Computed values

We ran TASK on MgV₂O₅ (space group Cmcm) and found that its net spin moment is 0.25 μ_B/atom. When AgZn2AlTe4 (space group I-4) is calculated with HSE06+D3, the net spin moment is 0.00 μ_B/atom. We ran r²SCAN on MoRh₂Cu (space group I4/mmm) and found that its net spin moment is 0.00 μ_B/atom. We ran r²SCAN on SrYNiSe₃ (space group C2/m) and found that its net spin moment is 0.00 μ_B/atom.